Computed values

formula & symmetry & theory & result \\
\hline
NbWAu₈ & P4/m & TM & unit cell volume 168.7 Å³; number of atoms in the cell 10; volume per atom 16.87 Å³ \\
Sr₂MnGeO₆ & Fm-3m & r²SCAN+rVV10 & unit cell volume (Z = 4) 435.6 Å³; volume per atom 10.89 Å³ \\
ScCo₃B₂ & P6/mmm & r2SCAN & unit cell volume (6 atoms) 60.54 Å³; volume per atom 10.09 Å³ \\
SrCa3Cl8 & Pm-3m & PBEsol & unit cell volume 301.1 Å³; number of formula units Z 1 \\